Computed values

We ran DFT (r2SCAN) on KPS4Sn [P2_1/c] (at a temperature of 300 K) and found that its upper cut-off frequency enclosing 50% of the integrated spectral thermal conductivity κ(ω) for 100 nm grains is 24 cm⁻¹ and its upper cut-off frequency enclosing 90% of the integrated spectral thermal conductivity κ(ω) for 100 nm grains is 119 cm⁻¹. When T′-phase CuO4Pr2 is calculated with hybrid DFT (HSE06), the ion-clamped dielectric constant is 4.75, the refractive index is 2.18, the birefringence is 0.268, the below-gap reflectance is 0.137 and the αel is 13.0 Å³ per formula unit. When lanthanum disilicate (001) [P2_1/c] on top of RbErO2 (10-11) [R-3m] is calculated with r²SCAN+rVV10, the work of separation W_sep is 1.27 J/m2 and the closest atomic contact across the interface is 2.27 angstrom. When CoO7P2 [P-1] is calculated with r²SCAN+U, the E above hull is 112 meV/atom and the crystallographic density Dx is 3.41 g/cm3. When delafossite AgInO2 [R-3m] (-3% uniaxial strain along [11-20]) is calculated with WC, the total energy per atom referenced to zero strain is 5.301 meV/atom and the uniaxial stress σ (positive in tension) is -3.874 GPa. When ZrNbO4 [I41md] is calculated with PBEsol+U, the max. longitudinal piezo coefficient e is 0.22 C/m2, the maximum longitudinal piezoelectric coefficient d33* is 1.1 pC/N, the largest shear piezoelectric strain coefficient is 2.4 pC/N, the hydrostatic charge coefficient dh (absolute value) is 0.6 pC/N, the maximum longitudinal piezoelectric voltage coefficient g33* is 2.9 mV m/N and the maximum piezoelectric coupling k² for the thickness mode is 0.0 %. We ran DFT (r2SCAN) on CaLa3Zn2 [P4/mmm] and found that its Ca 3d contribution to N(EF) in states per eV per Ca atom is 0.29, its La 5d contribution to N(EF) in states per eV per La atom is 0.95, its La 4f contribution to N(EF) in states per eV per La atom is 0.068 and its Zn 3d contribution to N(EF) in states per eV per Zn atom is 0.015. We ran r²SCAN+U on Ca4Fe3Mn5O24Sr4 [P1] and found that its calculated band gap is 0.00 eV. We ran DFT (r2SCAN) on SrBeBiH (strontium beryllium bismuth hydride) [P6_3mc] and found that its crystallographic density Dx is 6.12 g/cm3, its ΔE vs. competing phases is 85 meV/atom and its cohesion energy is 3.06 eV/atom. When AgPdO2 (silver palladium oxide) [C2/m] is calculated with DFT (r2SCAN), the shortest Pd–O distance is 2.01 angstrom and the shortest Ag–O distance is 2.07 angstrom. We ran r²SCAN+rVV10 with HSE06 band edges on Cu(001) on La2O3(0001) (A-type sesquioxide structure) and found that its ΦBn is 2.00 eV. We ran r²SCAN+rVV10 on Ba2P3 (barium phosphide) [P2_1/c] and found that its DOS effective mass md* of the conduction band is 3.6 mₑ, its effective density of states in the conduction band at room temperature is 1.7e+20 per cm³, its energy separation to the next conduction band is 0.00 eV, its hole effective mass mh* is 1.5 mₑ, its m*_DOS,h is 1.4 mₑ and its effective valence band density of states (300 K) is 4.3e+19 per cm³. When 4H-SZn is calculated with a model fitted to full electron-phonon transport (PBEsol, on bands fitted to HSE06's), the optimized power factor S²σ for electron doping (directional mean, model calibrated on full matrix elements) is 4.7 μW/(cm K²). When Ru2Ir3 intermetallic [C2/c] is calculated with DFT (r2SCAN), the ratio of absorption cross-section to particle volume for a small sphere suspended in water at wavelengths of 400 to 700 nm is 6.4 μm²/μm³ and the ratio of absorption cross-section to particle volume for a small sphere suspended in water at wavelengths of 700 to 1350 nm is 3.1 μm²/μm³. We ran r²SCAN+rVV10 on NpS6Sb3 [P2_1/m] and found that its E above hull is 14 meV/atom, its cohesion energy is 3.94 eV/atom, its crystallographic density Dx is 5.32 g/cm3 and its E_form (SOC) is -0.740 eV/atom. We ran DFT-PBEsol on AgCuHgSe2SnTe2 [C2] and found that its electronic density of states near the Fermi level (within about 0.4 eV) is 0.181 states/eV per atom, its arithmetic mean of the Voigt and Reuss shear moduli is 16.00 GPa, its Hill Young's modulus EH is 43.56 GPa, its largest normal-mode wavenumber at the simulation cell's Brillouin-zone center is 201.0 cm⁻¹, its energy of mixing ΔE_mix (reference states: Ag2HgSnSe2Te2 and Cu2HgSnSe2Te2, both in space group Fmm2) is -2.980 meV/atom and its VRH Poisson's ratio is 0.361. We ran DFT (r2SCAN) on Rb2SrOsO6 (rubidium strontium osmium oxide) [Fm-3m] and found that its V/N is 16.2 Å³/atom. We ran DFT (r2SCAN) on Hf2TiNbO (hafnium titanium niobium oxide) [P4/mmm] and found that its principal EFG component Vzz at the Hf site is 11.9 ×10²¹ V/m², its electric field gradient asymmetry η at the hafnium nucleus is 0.01, its modulus of the hafnium nuclear quadrupole coupling e²Qq/h is 971 MHz, its Hf NQR frequency ν_NQR (highest line) is 208 MHz, its principal EFG component Vzz at the Ti site is -1.23 ×10²¹ V/m² and its electric field gradient asymmetry η at the titanium nucleus is 0.00. We ran rVV10 on cubic In2O3 and found that its ΔEf is -1.73 eV/atom. Experimentally, it has a formation enthalpy of -930.9 kJ/mol (298 K). We ran DFT-PBEsol on AlAs (aluminum arsenide) [P4_2/mnm] and found that its minimum optical phonon frequency ω_min at the Γ point (imaginary modes negative) is 26.16 cm⁻¹. We ran DFT (r2SCAN) on a Cd atom occupying an In lattice site (Cd_In) in MgHf4InC2 (magnesium hafnium indium carbide) [P-6m2] (1 out of 4) (remark: doubtful: the k-mesh, or the interpolation on it, may be too coarse) and found that its a-axis length is 3.292 angstrom, its c lattice constant is 15.27 angstrom and its average nearest-neighbor distance at the 12-coordinate dopant site is 3.213 angstrom. When Rb6Cu2O5 (rubidium copper oxide) [Cm] is calculated with DFT (r2SCAN), the DOS effective mass md* of the conduction band is 8.5 mₑ, the effective density of states in the conduction band at room temperature is 6.2e+20 per cm³, the splitting between the lowest CB and the next like-spin CB is 0.01 eV, the separation between the spin-up and spin-down conduction band minima is 0.70 eV, the hole effective mass mh* is 17 mₑ and the m*_DOS,h is 10 mₑ. When Ca2Ir3O8 [R-3m] is calculated with time-dependent r²SCAN, the main EELS peak energy (TDDFT) is 36.7 eV. When KLaO2 (potassium lanthanum oxide) [P6_3/mmc] is calculated with DFT (LDA) (remark: doubtful: it includes the strain energy of another functional's geometry), the ΔEf is -2.95 eV/atom.